Computed values

## NaIn2Ga (space group Pnma), (101) surface
r2SCAN+rVV10 results
surface energy: 0.62 J/m²

## InPtLa(10-11) surface (space group P-62m)
r2SCAN meta-GGA results
surface energy: 1.12 J/m²

## TiCdN2(101) surface (space group I4_1/amd)
r2SCAN meta-GGA results
remark: perhaps lowered by a distortion
surface energy: 0.45 J/m²

## SnInZnN3(100) surface (space group Cc)
r2SCAN+rVV10 results
remark: may be polar
surface energy: 1.76 J/m²

## Bi2Rb3I6Br3(001) surface (space group P2_1/c)
r2SCAN+rVV10 results
surface energy: 0.14 J/m²

## Zn3Sb2(001) surface (space group C2/m), top layer Zn, then Sb
r2SCAN+rVV10 results
surface energy: 0.42 J/m²

## Cu2ZnSiTeSe3 (space group Cm), (001) surface
r2SCAN meta-GGA results
surface energy: 0.37 J/m²

## Sc8N5(10-17) surface (space group R-3m)
r2SCAN meta-GGA results
surface energy: 1.65 J/m²

## AuNi4Sc(211) surface (space group F-43m)
r2SCAN meta-GGA results
surface energy: 2.08 J/m²

## Al2CN(100) surface (space group Pm)
r2SCAN meta-GGA results
surface energy: 0.28 J/m²

## Fe2Ti3Mg2(001) surface (space group I4/mmm)
r2SCAN meta-GGA results
surface energy: 0.84 J/m²

## TiGeTe6 (space group C2/m), (40-1) surface
r2SCAN+rVV10 results
surface energy: 0.18 J/m²

## Mg2CaF6(100) surface (space group P4_2/mnm)
r2SCAN meta-GGA results
surface energy: 0.73 J/m²

## Sn2InCuPt3Hf3(021) surface (space group Imm2)
r2SCAN meta-GGA results
surface energy: 1.81 J/m²

## ZnSc3Mg(010) surface (space group Cmcm), 9.5 Å thick film
r2SCAN meta-GGA results
surface energy: 1.35 J/m²

## GaIrRu3Ge3(11-23) surface (space group R3)
r2SCAN meta-GGA results
surface energy: 1.74 J/m²